Ba3La2Sb4 (R3) by r²SCAN => net moment 0.00 μB/formula unit
La2Si2O (Pmmn) by r²SCAN => net moment 0.00 μB/formula unit
Ni3B (trinickel boride) (R-3c, no. 167) by r²SCAN => net moment 0.00 μB/formula unit
CoAl2TeO8 (Cmmm, no. 65) by LAK (remark: other calculations of this phase find no net moment) => net moment 1.00 μB/formula unit
VMnFeMg (P4/nmm, no. 129) by DFT-LDA (remark: doubtful; another spin order may be lower) => net moment 2.89 μB/formula unit
Fe4Co4Si3 (I-4m2, no. 119) by r²SCAN => net moment 14.00 μB/formula unit
Mg2S2Cl3 (C2, no. 5) by r²SCAN => net moment 0.00 μB/formula unit
MnGa2Cl8 (C2/m) by r²SCAN+U+rVV10 => net moment 0.00 μB/formula unit
Ti2FeNi (P4/mmm, no. 123) by r²SCAN => net moment 0.45 μB/formula unit
Cs2FeCrS4 (C2, no. 5) by r²SCAN+rVV10 (remark: the magnetic order is undecided) => net moment 0.00 μB/formula unit
zinc-blende aluminium nitride by HSE => net moment 0.00 μB/formula unit
K2P2O5F2 (C2/c, no. 15) by r²SCAN+rVV10 => net moment 0.00 μB/formula unit